DFT results

Formula	Symmetry	Case	Theory	Remark	Result	experiment
Pd2PtZr3	P2_1/m, monoclinic	-	r2SCAN	-	cohesion energy 6.01 eV/atom; density of states at the Fermi level 0.69 per eV per atom; bare Sommerfeld coefficient 9.72 mJ/(mol K²); mass per unit volume 9.91 g/cm³; formation enthalpy with spin-orbit coupling -0.855 eV/atom	-
AcRh3Sn2	P6/mmm	-	r2SCAN	-	hull distance 0.0 meV atom⁻¹; cohesion energy 5.10 eV/atom; density of states at the Fermi level 0.34 per eV per atom; bare Sommerfeld coefficient 4.74 mJ/(mol K²); mass per unit volume 10.36 g/cm³; formation enthalpy with spin-orbit coupling -0.710 eV/atom	-
B4NiPr	I4/mmm, tetragonal	-	r2SCAN	-	hull distance 0.0 meV atom⁻¹; density of states at the Fermi level 0.31 per eV per atom; bare Sommerfeld coefficient 4.44 mJ/(mol K²); mass per unit volume 6.28 g/cm³	-
MgPTe3	C2/m, monoclinic	-	r2SCAN+rVV10	-	phonon entropy Sph(50 K) 36.0 J/(mol K); phonon entropy Sph(100 K) 83.0 J/(mol K); phonon entropy Sph(200 K) 150.0 J/(mol K); phonon entropy Sph(298 K) 194.5 J/(mol K); phonon entropy Sph(600 K) 278.5 J/(mol K); phonon entropy Sph(1000 K) 341.5 J/(mol K)	-
FeNi12Sn3	P4/mmm, tetragonal	-	r2SCAN	-	hull distance 17 meV atom⁻¹; cohesion energy 4.51 eV/atom; density of states at the Fermi level 0.45 per eV per atom; bare Sommerfeld coefficient 17.0 mJ/(mol K²); mass per unit volume 9.54 g/cm³; formation enthalpy with spin-orbit coupling -0.117 eV/atom	-
cubic Laves phase Co2Zr	-	-	r2SCAN	-	hull distance 34 meV atom⁻¹; cohesion energy 5.26 eV/atom; density of states at the Fermi level 0.63 per eV per atom; bare Sommerfeld coefficient 4.44 mJ/(mol K²); mass per unit volume 8.29 g/cm³	density 8.46 g/cm³
α-K2Te2	-	-	r2SCAN+rVV10	-	heat capacity at 50 K and constant volume 60.0 J/(mol K); heat capacity at 100 K and constant volume 85.2 J/(mol K); heat capacity at 200 K and constant volume 95.6 J/(mol K); heat capacity at 298 K and constant volume 98.0 J/(mol K); heat capacity at 600 K and constant volume 99.2 J/(mol K); heat capacity at 1000 K and constant volume 99.6 J/(mol K)	-
AsGaLaRh2	P4/nmm, tetragonal	-	r2SCAN	-	hull distance 75 meV atom⁻¹; cohesion energy 5.09 eV/atom; density of states at the Fermi level 0.81 per eV per atom; bare Sommerfeld coefficient 9.60 mJ/(mol K²); mass per unit volume 8.77 g/cm³	-
(1 0 0)-oriented CaNNiP surface	P4/nmm, tetragonal	5.4 Å film	PBEsol+DMFT	-	Sommerfeld coefficient γ 3.784 mJ/(mol K²)	-
Rh	P6_3/mmc, hexagonal	-	PBEsol+DMFT	-	Sommerfeld coefficient γ 3.942 mJ/(mol K²)	Rh (fcc, Fm-3m): Sommerfeld coefficient 4.9 mJ/(mol K²)
CuGePd2	Cmcm, orthorhombic	-	r2SCAN	-	hull distance 75 meV atom⁻¹; cohesion energy 4.31 eV/atom; density of states at the Fermi level 0.49 per eV per atom; bare Sommerfeld coefficient 4.64 mJ/(mol K²); mass per unit volume 10.3 g/cm³	-
non-crystalline GeSbSe (atomic ratio Ge:Sb:Se = 44:17:39)	-	-	r2SCAN+rVV10	a learned potential made the glass	vibrational entropy at 300 K 4.83 k_B per atom; ZPVE 26.2 meV atom⁻¹	-
In2Sn2Sr	I4/mmm, tetragonal	-	r2SCAN	-	hull distance 72 meV atom⁻¹; cohesion energy 2.94 eV/atom; density of states at the Fermi level 0.36 per eV per atom; bare Sommerfeld coefficient 4.30 mJ/(mol K²); mass per unit volume 6.02 g/cm³; formation enthalpy with spin-orbit coupling -0.320 eV/atom	-
CCuY	C2/m, monoclinic	-	r2SCAN	-	hull distance 72 meV atom⁻¹; cohesion energy 5.50 eV/atom; density of states at the Fermi level 0.40 per eV per atom; bare Sommerfeld coefficient 2.82 mJ/(mol K²); mass per unit volume 5.95 g/cm³	-
CaCN2	R-3m	-	PBEsol	doubtful: it relaxed to a cell whose proportions differ from the given one's by over 8%	isotropically averaged linear thermal expansion coefficient (TEC) at room temperature 9.309 10⁻⁶/K; thermodynamic Grüneisen parameter γth at room temperature 0.976; Cp(300 K) 68.92 J/(mol K); entropy at 298.15 K 70.96 J/(mol K)	heat capacity 83.24 J/(mol K) (298.15 K), standard entropy 81.6 J/(mol K) (F5_1, 298 K)
Al4GdGe2Ni	R-3m, rhombohedral	-	r2SCAN	-	hull distance 0.0 meV atom⁻¹; cohesion energy 4.40 eV/atom; density of states at the Fermi level 0.17 per eV per atom; bare Sommerfeld coefficient 3.20 mJ/(mol K²); mass per unit volume 5.24 g/cm³	-